With AM05, we obtain for γ-CuTi-type TiAg (remark: without LO-TO splitting) a highest phonon wavenumber at q = 0 (without LO–TO splitting) of 303 cm⁻¹.
Calculations on trigonal SnSiC in P-3m1 (uniaxial [1-100] strain of +1.5%) with HSE06 hybrid DFT (remark: without LO-TO splitting) yield a highest phonon wavenumber at q = 0 (without LO–TO splitting) of 887 cm⁻¹.
With GGA-PBEsol, we obtain for tetragonal Nb₂MoPd in P4/mmm (remark: without LO-TO splitting) a highest phonon wavenumber at q = 0 (without LO–TO splitting) of 244 cm⁻¹.
With r2SCAN meta-GGA, we obtain for cubic CsK₃AuCl₃ in Pm-3m ((111)-plane biaxial strain: +3%, cell clamped out of plane) (remark: without LO-TO splitting) a highest phonon wavenumber at q = 0 (without LO–TO splitting) of 144 cm⁻¹.
Calculations on tetragonal ordered BeSn₀.₅Ge₀.₅P₂ in I-4 with GGA-PBEsol (remark: without LO-TO splitting) yield a highest phonon wavenumber at q = 0 (without LO–TO splitting) of 616 cm⁻¹.
With r²SCAN+rVV10, we obtain for CuMnIn2Se4 in I-42m (remark: has imaginary modes; without LO-TO splitting) a highest phonon wavenumber at q = 0 (without LO–TO splitting) of 209 cm⁻¹.
With rVV10, we obtain for monoclinic C₄F₁₂O₅Sb₂ in C2/c (external pressure of 4 GPa) (remark: without LO-TO splitting) a highest phonon wavenumber at q = 0 (without LO–TO splitting) of 1579 cm⁻¹.
With r2SCAN meta-GGA, we obtain for Ca3GeO in Pnma (remark: without LO-TO splitting) a highest phonon wavenumber at q = 0 (without LO–TO splitting) of 429 cm⁻¹.
With r²SCAN+D3(BJ), we obtain for TiPt3S3Se5 in P3m1 (remark: without LO-TO splitting) a highest phonon wavenumber at q = 0 (without LO–TO splitting) of 330 cm⁻¹.
Calculations on rhombohedral La₆RhO₁₂ in R-3 with r2SCAN meta-GGA (remark: without LO-TO splitting) yield a highest phonon wavenumber at q = 0 (without LO–TO splitting) of 613 cm⁻¹.
With r2SCAN meta-GGA, we obtain for triclinic Na₂YAuI₅Br in P1 (remark: without LO-TO splitting) a highest phonon wavenumber at q = 0 (without LO–TO splitting) of 191 cm⁻¹.
Calculations on rhombohedral Ca₂Zn₃Se₅ in R3m with GGA-PBEsol (remark: without LO-TO splitting) yield a highest phonon wavenumber at q = 0 (without LO–TO splitting) of 277 cm⁻¹.